Simulation summary

| Formula | Space group | Method | Result |
|---|---|---|---|
| Cu1 Pt5 | P6̄2m | HSEsol | cell volume V 86.41 Å³; number of atoms in the cell 6; volume per atom 14.40 Å³ |
| Ag3 Br4 Rb1 | Pm3̄m | PET-OMAD-S (machine-learned potential) | cell volume V (8 atoms) 213.6 Å³; volume per atom 26.70 Å³ |
| ordered In₀.₅Al₀.₅P₀.₅Sb₀.₅ | Pmm2 | DFT-LDA | cell volume V (8 atoms) 209.8 Å³ |
| Ag1 Li1 Mg2 | Fm3̄m | MACE-MPA-0 (machine-learned potential) | cell volume V 296.9 Å³; number of atoms in the cell 16 |
| Ca1 O1 | Cmcm | DFT-LDA | cell volume V (Z = 8) 226.0 Å³ |
| Ca3 O5 Si1 | R3̄ | r²SCAN | cell volume V (hexagonal axes) 901.3 Å³; number of atoms in the cell 54 |
| Br1 I1 Li1 Rb1 | R3m | GGA-PBEsol | cell volume V (hexagonal axes) 389.2 Å³; number of formula units Z 3 |
| As1 Nb1 | I4₁md | optB88-vdW | cell volume V 144.1 Å³; number of atoms in the cell 8 |
| Al2 S1 Se3 Tl2 | P3m1 | optPBE-vdW | cell volume V 191.2 Å³; number of formula units Z 1 |
| Ga2 O4 Sr1 | P2₁ | HSE | cell volume V (Z = 4) 410.2 Å³; volume per atom 14.65 Å³ |
| YGa3N4 | Pmm2 | SevenNet-0 (machine-learned potential) | cell volume V 106.4 Å³; number of atoms in the cell 8 |
| Cu1 Pt1 W1 | P4/nmm | GGA-PBEsol | cell volume V 84.02 Å³; number of formula units Z 2 |
| C2 Cr1 N4 Nb4 V1 | Cm | PET-OMAD-S (machine-learned potential) | cell volume V (24 atoms) 241.3 Å³; volume per atom 10.05 Å³ |
| palmierite-type Sr₃V₂O₈ | - | r2SCAN+rVV10 | cell volume V (hexagonal axes, 39 atoms) 540.5 Å³; volume per atom 13.86 Å³ |
| hübnerite (MnWO₄) | - | r2SCAN0 | cell volume V 137.0 Å³; number of atoms in the cell 12 |
| Hf₂SnN MAX phase | P6₃/mmc | r²SCAN | cell volume V (8 atoms) 132.8 Å³ |